Calculated properties

r2SCAN meta-GGA predicts that a La–Ti defect pair (La_Zr–Ti_Hf) in HfZrO₄ (Pc) (an ordered alloy) has a (-/0) defect level above the top of the valence band of 0.27 eV, a (2-/-) defect level above the top of the valence band of 3.47 eV and a (3-/2-) defect level above the top of the valence band of 4.42 eV.

PBE0 gives C on O's site next to N on O's site in monoclinic HfO2 (P21/c) (remark: C_O–N_O(+7) may not be converged; the host may rearrange around C_O–N_O(+5); a level of C_O–N_O may be missing) a (5+/7+) defect level above the top of the valence band of 0.61 eV.

HSE06 hybrid DFT predicts that Zn on Ga's site in GaPoBr (P21/c) (remark: further charges may be stable) has a (0/+) defect level above the top of the valence band of 0.34 eV, a (0/+) defect level below the bottom of the conduction band of 1.86 eV, a (-/0) defect level above the top of the valence band of 0.46 eV and a (-/0) defect level below the bottom of the conduction band of 1.73 eV.

DD-RSH-CAM gives W in an interstitial position in ZnTe a (2+/3+) defect level above the top of the valence band of 0.54 eV, a (2+/3+) defect level below the bottom of the conduction band of 2.26 eV, a (+/2+) defect level above the top of the valence band of 1.13 eV, a (+/2+) defect level below the bottom of the conduction band of 1.68 eV, a (0/+) defect level above the top of the valence band of 1.73 eV and a (0/+) defect level below the bottom of the conduction band of 1.07 eV.

HSE06 hybrid DFT predicts that F on S's site in Cu2HgIn2S5 (Cm) (site 2a at 0.29 0 0.53) has a (0/+) defect level above the top of the valence band of 0.74 eV and a (0/+) defect level below the bottom of the conduction band of 0.00 eV.

PBE0 predicts that an Al–vacancy defect pair (Al_Si–V_O) in α-quartz SiO₂ has a (-/+) defect level above the top of the valence band of 4.28 eV.

HSE06 hybrid DFT gives interstitial Li in Dy2O3 (Ia-3) (remark: further charges may be stable; 4f levels left out) a (0/+) defect level above the top of the valence band of 5.03 eV and a (0/+) defect level below the bottom of the conduction band of 0.45 eV.

HSE06 hybrid DFT gives F substituting for Te in Cu₂InAlTe₄ (I4̄2m) (remark: further charges may be stable) a (-/+) defect level above the top of the valence band of 0.58 eV and a (-/+) defect level below the bottom of the conduction band of 0.61 eV.

r2SCAN with HSE06 band edges gives Sn substituting for In in InGa₃N₄ (P3m1) a (0/+) defect level above the top of the valence band of 1.84 eV and a (0/+) defect level below the bottom of the conduction band of 0.02 eV.

r2SCAN with HSE06 band edges gives N substituting for O in 1:2 ordered perovskite Ba₃MgTa₂O₉ (site 3e at 0.5 0 0) a (-/0) defect level above the top of the valence band of 1.87 eV and a (-/0) defect level below the bottom of the conduction band of 2.99 eV.

r2SCAN with HSE06 band edges predicts that H in an interstitial position in Al₅C₃N (P6₃/mmc) has a (-/+) defect level above the top of the valence band of 1.71 eV and a (-/+) defect level below the bottom of the conduction band of 0.61 eV.

DD-RSH-CAM predicts that Li substituting for Zn in double perovskite La₂ZnTiO₆ has a (-/+) defect level above the top of the valence band of 1.19 eV and a (-/+) defect level below the bottom of the conduction band of 4.71 eV.

HSE06 hybrid DFT predicts that Li substituting for Ca in CaGa₂O₄ (Pna2₁) (site 4a at 0.18 0.49 0.05) has a (0/3+) defect level above the top of the valence band of 0.73 eV, a (0/3+) defect level below the bottom of the conduction band of 4.14 eV, a (-/0) defect level above the top of the valence band of 1.19 eV and a (-/0) defect level below the bottom of the conduction band of 3.68 eV.

r2SCAN+rVV10 with HSE06 band edges gives a Se-on-In antisite in BaIn₂Se₄ (Fddd) (site 32h at 0.09 0.3 0.25) (remark: further charges may be stable) a (-/0) defect level above the top of the valence band of 1.21 eV, a (-/0) defect level below the bottom of the conduction band of 1.46 eV, a (3-/-) defect level above the top of the valence band of 2.27 eV and a (3-/-) defect level below the bottom of the conduction band of 0.40 eV.

r2SCAN with HSE06 band edges gives interstitial H in ZnBeSi2N4 (I-4) a (-/+) defect level above the top of the valence band of 3.68 eV and a (-/+) defect level below the bottom of the conduction band of 1.10 eV.

PBE0 predicts that a La–vacancy defect pair (La_Zr–V_O) in zircon (ZrSiO₄) has a (+/2+) defect level above the top of the valence band of 0.51 eV, a (-/+) defect level above the top of the valence band of 4.07 eV and a (2-/-) defect level above the top of the valence band of 6.63 eV.

PBE0 gives a Si–Si defect pair (Si_Hf–Si_Hf) in zircon-type HfSiO₄ a (2+/3+) defect level above the top of the valence band of 0.79 eV, a (+/2+) defect level above the top of the valence band of 1.26 eV, a (0/+) defect level above the top of the valence band of 1.40 eV and a (2-/0) defect level above the top of the valence band of 4.44 eV.

r2SCAN meta-GGA gives a Hf–vacancy defect pair (Hf_In–V_O) in c-In₂O₃ a (2+/3+) defect level above the top of the valence band of 1.48 eV and a (+/2+) defect level above the top of the valence band of 1.60 eV.

r2SCAN with HSE06 band edges predicts that vanadium substituting for Zn in Zn₂Ge₂As₃P (C2) has a (0/+) defect level above the top of the valence band of 0.74 eV and a (0/+) defect level below the bottom of the conduction band of 0.61 eV.

HSE06 hybrid DFT gives a native N interstitial in Sr₅Ti₂N₆ (C2/c) a (0/+) defect level above the top of the valence band of 0.62 eV, a (0/+) defect level below the bottom of the conduction band of 1.97 eV, a (-/0) defect level above the top of the valence band of 1.67 eV, a (-/0) defect level below the bottom of the conduction band of 0.92 eV, a (3-/-) defect level above the top of the valence band of 2.36 eV and a (3-/-) defect level below the bottom of the conduction band of 0.23 eV.

r2SCAN with HSE06 band edges predicts that S vacancy in NdCuS2 (P21/c) (site 4e at 0.41 0.12 0.72) (remark: 4f levels left out) has a (0/2+) defect level above the top of the valence band of 1.02 eV, a (0/2+) defect level below the bottom of the conduction band of 1.05 eV, a (-/0) defect level above the top of the valence band of 1.90 eV, a (-/0) defect level below the bottom of the conduction band of 0.17 eV, a (2-/-) defect level above the top of the valence band of 2.00 eV and a (2-/-) defect level below the bottom of the conduction band of 0.06 eV.

DD-RSH-CAM gives O vacancy in MgTeO4 (P2/c) (site 4g at 0.24 0.12 0.59) (remark: further charges may be stable) a (+/2+) defect level above the top of the valence band of 2.16 eV, a (+/2+) defect level below the bottom of the conduction band of 3.17 eV, a (0/+) defect level above the top of the valence band of 2.50 eV and a (0/+) defect level below the bottom of the conduction band of 2.83 eV.

PBE0 predicts that Al on Sn's site next to Zn on Sn's site in rutile SnO2 (P42/mnm) (remark: the host may rearrange around Al_Sn–Zn_Sn(0); the host may rearrange around Al_Sn–Zn_Sn(-1)) has a (-/0) defect level above the top of the valence band of 1.44 eV.

r2SCAN+rVV10 with HSE06 band edges gives a Cd vacancy in MgCdSe₂ (R3m) a (2-/-) defect level above the top of the valence band of 1.50 eV and a (2-/-) defect level below the bottom of the conduction band of 0.81 eV.